{"compound": "Ru4Zr5Mg", "space_group": "P4/mmm, tetragonal", "method": "r²SCAN", "mean Bader charge (Mg) [e]": 1.31, "mean Bader charge (Zr) [e]": 1.24, "mean Bader charge (Ru) [e]": -1.67}
{"compound": "Sc5RuIr4", "space_group": "P4/mmm", "method": "r²SCAN", "mean Bader charge (Sc) [e]": 1.60, "mean Bader charge (Ru) [e]": -1.44, "mean Bader charge (Ir) [e]": -1.64}
{"compound": "AlPd2Y5", "space_group": "I4/mcm, tetragonal", "method": "r²SCAN", "mean Bader charge (Y) [e]": 1.37, "mean Bader charge (Pd) [e]": -2.14, "mean Bader charge (Al) [e]": -2.48}
{"compound": "OsNa3H7", "space_group": "P4_2/mnm, tetragonal", "method": "r²SCAN", "mean Bader charge (Na) [e]": 0.85, "mean Bader charge (Os) [e]": 0.38, "mean Bader charge (H) [e]": -0.42}
{"compound": "Ba2CeCu2Te5", "space_group": "C2/m", "method": "r2SCAN+rVV10", "mean Bader charge (Ba) [e]": 1.40, "mean Bader charge (Ce) [e]": 1.67, "mean Bader charge (Cu) [e]": 0.18, "mean Bader charge (Te) [e]": -0.97}
{"compound": "CuK4RbAs2", "space_group": "P6_3/mmc, hexagonal", "method": "r2SCAN+rVV10", "mean Bader charge (Rb) [e]": 0.70, "mean Bader charge (K) [e]": 0.72, "mean Bader charge (Cu) [e]": -0.27, "mean Bader charge (As) [e]": -1.65}
{"compound": "RbKAl2Sn2", "space_group": "P4mm", "method": "r²SCAN", "mean Bader charge (Rb) [e]": 0.70, "mean Bader charge (K) [e]": 0.74, "mean Bader charge (Al) [e]": 0.80, "mean Bader charge (Sn) [e]": -1.51}
{"compound": "Mg2Au8Sb", "space_group": "C2/m", "method": "r²SCAN", "mean Bader charge (Mg) [e]": 1.64, "mean Bader charge (Au) [e]": -0.48, "mean Bader charge (Sb) [e]": 0.57}
{"compound": "Sr5Ga2As", "space_group": "I4/mcm", "method": "r²SCAN", "mean Bader charge (Sr) [e]": 1.21, "mean Bader charge (Ga) [e]": -1.80, "mean Bader charge (As) [e]": -2.22}
{"compound": "MnV15", "space_group": "Cmmm, orthorhombic", "method": "r²SCAN", "mean Bader charge (V) [e]": 0.07, "mean Bader charge (Mn) [e]": -1.01}
{"compound": "MgSrAsF", "space_group": "P4/nmm, tetragonal", "method": "r²SCAN", "mean Bader charge (Sr) [e]": 1.63, "mean Bader charge (Mg) [e]": 1.58, "mean Bader charge (As) [e]": -2.33, "mean Bader charge (F) [e]": -0.88}
{"compound": "La2Pt4Ge3Bi", "space_group": "P-4m2, tetragonal", "method": "r²SCAN", "mean Bader charge (La) [e]": 1.67, "mean Bader charge (Pt) [e]": -1.09, "mean Bader charge (Ge) [e]": 0.22, "mean Bader charge (Bi) [e]": 0.35}
{"compound": "Ca3P3N7", "space_group": "P2/c, monoclinic", "method": "r²SCAN", "mean Bader charge (Ca) [e]": 1.56, "mean Bader charge (P) [e]": 3.59, "mean Bader charge (N) [e]": -2.21}
{"compound": "Cs4GeBr6", "space_group": "R-3c, rhombohedral", "method": "r2SCAN+rVV10", "mean Bader charge (Cs) [e]": 0.84, "mean Bader charge (Ge) [e]": 0.99, "mean Bader charge (Br) [e]": -0.72}
{"compound": "Fe3V2", "space_group": "I4/mmm, tetragonal", "method": "r²SCAN", "mean Bader charge (V) [e]": 0.82, "mean Bader charge (Fe) [e]": -0.54}
{"compound": "FeCO7S", "space_group": "P-1, triclinic", "method": "r2SCAN+U+rVV10", "mean Bader charge (Fe) [e]": 2.03, "mean Bader charge (C) [e]": 2.41, "mean Bader charge (S) [e]": 4.13, "mean Bader charge (O) [e]": -1.23}
{"compound": "Rh5DySi3", "space_group": "P6_3/m, hexagonal", "method": "r²SCAN", "mean Bader charge (Dy) [e]": 1.72, "mean Bader charge (Rh) [e]": -0.77, "mean Bader charge (Si) [e]": 0.72}
{"compound": "In3AgPt4Sr2", "space_group": "P-4m2, tetragonal", "method": "r²SCAN", "mean Bader charge (Sr) [e]": 1.43, "mean Bader charge (Pt) [e]": -1.07, "mean Bader charge (Ag) [e]": -0.11, "mean Bader charge (In) [e]": 0.51}
{"compound": "NiNa4I6F", "space_group": "Cm, monoclinic", "method": "r2SCAN+U+rVV10", "mean Bader charge (Na) [e]": 0.88, "mean Bader charge (Ni) [e]": 0.80, "mean Bader charge (I) [e]": -0.57, "mean Bader charge (F) [e]": -0.91}
{"compound": "Al3Hf4Y2C3", "space_group": "C2/c, monoclinic", "method": "r²SCAN", "mean Bader charge (Y) [e]": 1.69, "mean Bader charge (Hf) [e]": 1.56, "mean Bader charge (Al) [e]": -1.02, "mean Bader charge (C) [e]": -2.19}
{"compound": "In6MgCa", "space_group": "P-6m2, hexagonal", "method": "r²SCAN", "mean Bader charge (Ca) [e]": 1.29, "mean Bader charge (Mg) [e]": 1.41, "mean Bader charge (In) [e]": -0.45}
{"compound": "Ni4Cu3LaO12", "space_group": "Im-3, cubic", "method": "r2SCAN+U", "mean Bader charge (La) [e]": 2.16, "mean Bader charge (Cu) [e]": 1.32, "mean Bader charge (Ni) [e]": 1.47, "mean Bader charge (O) [e]": -1.00}
{"compound": "Al3IrSr2", "space_group": "P6_3/mmc, hexagonal", "method": "r²SCAN", "mean Bader charge (Sr) [e]": 1.25, "mean Bader charge (Ir) [e]": -3.75, "mean Bader charge (Al) [e]": 0.42}
{"compound": "BaRh2Ga3", "space_group": "Cmcm", "method": "r²SCAN", "mean Bader charge (Ba) [e]": 1.19, "mean Bader charge (Rh) [e]": -0.82, "mean Bader charge (Ga) [e]": 0.15}